Nb2Mo8Mn (C2/m) by r²SCAN → resistivity–mean free path product along the worst axis 15.3 ×10⁻¹⁶ Ω m²
Ge3As2Te6 (R3m) by r²SCAN+rVV10 → resistivity–mean free path product along the worst axis 319 ×10⁻¹⁶ Ω m²
LaYIn2 (Pmmm) by r²SCAN → resistivity–mean free path product along the worst axis 37.7 ×10⁻¹⁶ Ω m²
TiMo2 (I4/mmm) by r²SCAN → resistivity–mean free path product along the worst axis 15.7 ×10⁻¹⁶ Ω m²
CrNi7 (P-6m2) by r²SCAN → resistivity–mean free path product along the worst axis 8.92 ×10⁻¹⁶ Ω m², transport spin polarisation -2 %
Ag4Au2Bi3 (C2/m) by r²SCAN → resistivity–mean free path product along the worst axis 20.5 ×10⁻¹⁶ Ω m²
Sc2ZrSe4 (C2/m) by r²SCAN → resistivity–mean free path product along the worst axis 120 ×10⁻¹⁶ Ω m²
La2RuRhB2N2 (P-4m2) by r²SCAN → resistivity–mean free path product along the worst axis 49.7 ×10⁻¹⁶ Ω m²
Sc2NiRhAl4 (Amm2) by r²SCAN → resistivity–mean free path product along the worst axis 19.7 ×10⁻¹⁶ Ω m²
La3Ir2Ge4 (C2/m) by r²SCAN → resistivity–mean free path product along the worst axis 42.2 ×10⁻¹⁶ Ω m²
SrPd5Te2 (Immm) by r²SCAN → resistivity–mean free path product along the worst axis 25.2 ×10⁻¹⁶ Ω m²
TiNbAs2 (P-3m1) by r²SCAN → resistivity–mean free path product along the worst axis 62.4 ×10⁻¹⁶ Ω m²